First-principles data

When LaFe2AsN (Cmcm) is calculated with DFT (r2SCAN), the net magnetic moment is 0.00 μB/formula unit.

When MnCu4Zn (P4/mmm) is calculated with DFT (r2SCAN), the net magnetic moment is 0.00 μB/formula unit.

We ran DFT (r2SCAN) on Pb5Te4I (I4/m) and found that its net magnetic moment is 0.00 μB/formula unit.

We ran r2SCAN+rVV10 on CaSn4Te5 (P4/mmm) and found that its net magnetic moment is 0.00 μB/formula unit.